{"compound": "CaSTe4", "space_group": "Cmcm", "method": "PBEsol", "lowest zone-center optical phonon frequency (negative if imaginary) [cm⁻¹]": -45.13}
{"compound": "trigonal InCu₂Au", "space_group": "#156", "method": "r²SCAN", "lowest zone-center optical phonon frequency (negative if imaginary) [cm⁻¹]": 48.48}